Calculations on free carriers (electrons) in Sr2MgBiSb (Cmc2_1) with r2SCAN + spin-orbit coupling (remark: The undoped crystal's own electrons and holes change the coefficient by 10 μV/K or more up to 10¹⁸ per cm³ at 900 K, and the second set's often at heavier doping and lower temperature too. Those values hang on the gap, and on giving electrons and holes the same relaxation time. r2SCAN usually makes a gap too narrow. HSE06 gives these bands a gap of 0.88 eV) yield a Seebeck coefficient at 300 K (doping 1e+18 per cm³) of -383 μV/K, a Seebeck coefficient at 300 K (doping 1e+19 per cm³) of -194 μV/K and a Seebeck coefficient at 300 K (doping 1e+20 per cm³) of -60 μV/K.